With Boltzmann equation in the hybrid HSE06, we obtain for α-Ba$_2$ZrF$_8$ (temperature: 300) a mean frequency-normalised phonon linewidth at room temperature from HSE06 Boltzmann transport of 10.07 %.